## SnSi3C4 (P3m1, No. 156)
DFT-PBE results
unit-cell volume: 95.12 Å³
number of formula units Z: 1

## PbZn3Te4 (P-43m, No. 215)
DFT-PBEsol results
unit-cell volume (8 atoms): 257.2 Å³

## MgZn2O3 (P3m1, No. 156)
DFT-r2SCAN results
unit-cell volume: 141.7 Å³
number of atoms in the cell: 12
volume per atom: 11.81 Å³

## Cu2CdGeTe4 (I-42m)
DFT-PBEsol results
unit-cell volume: 448.1 Å³
number of atoms in the cell: 16

## Hf9Co11 (I4/m, No. 87)
DFT-r2SCAN results
unit-cell volume: 588.5 Å³
number of atoms in the cell: 40

## TaNbSn (P4/nmm, No. 129)
DFT-r2SCAN results
unit-cell volume (Z = 2): 116.7 Å³

## ZrTi3S8 (Cmmm, No. 65)
DFT-r2SCAN results
unit-cell volume: 493.8 Å³
number of formula units Z: 2

## Cu2TiSe2Te (Imm2)
DFT-PBEsol results
unit-cell volume (Z = 2): 272.8 Å³

## Co6Pd (C2/m)
DFT-PBEsol results
unit-cell volume (Z = 2): 154.8 Å³
volume per atom: 11.06 Å³

## Zr6PtSb2 (P-62m)
OFR2 results
unit-cell volume: 194.3 Å³
number of atoms in the cell: 9

## Ba4TiTe2O12 (R-3m, No. 166)
DFT-r2SCAN results
unit-cell volume (hexagonal axes, Z = 3): 796.3 Å³

## ScTi2Co3 (P4/mmm, No. 123)
rVV10 results
unit-cell volume (Z = 1): 84.71 Å³

## AuGaF4 (Cmmm, No. 65)
PBE+D3(BJ) results
unit-cell volume (Z = 2): 183.2 Å³
volume per atom: 15.27 Å³

## AgCuO2 (Pmmm)
MACE-MPA-0 (machine-learned potential) results
unit-cell volume: 53.13 Å³
number of formula units Z: 1

## CoPtW2P4 (P-3m1, No. 164)
rev-vdW-DF2 results
unit-cell volume (Z = 1): 113.2 Å³

## LaHf4Zn8 (P6/mmm)
DFT-r2SCAN results
unit-cell volume (26 atoms): 466.2 Å³

## Mg2Zn2CdO5 (Cm, No. 8)
MS-PBEl results
unit-cell volume (20 atoms): 259.8 Å³

## TmMg3 (Pm-3m, No. 221)
DFT-r2SCAN results
unit-cell volume (4 atoms): 103.2 Å³

## Cd2SeTe (R3m, No. 160)
PET-OMat-S (machine-learned potential) results
unit-cell volume (hexagonal axes, 12 atoms): 396.8 Å³
volume per atom: 33.06 Å³

## HfNiGe (F-43m, No. 216)
DFT-PBEsol results
unit-cell volume: 193.4 Å³
number of atoms in the cell: 12

## In4Te3 (R-3m)
HSEsol results
unit-cell volume (hexagonal axes): 616.0 Å³
number of formula units Z: 3

## C11H6Cl2FN (P-1, No. 2)
r2SCAN+rVV10 results
unit-cell volume (Z = 2): 473.8 Å³
volume per atom: 11.28 Å³

## Na2Ti8RuVO22 (P1, No. 1)
r2SCAN+U results
unit-cell volume (34 atoms): 370.3 Å³

## palladium monoselenide (P4_2/mmc, No. 131)
DFT (LDA) results
unit-cell volume: 83.44 Å³
number of atoms in the cell: 4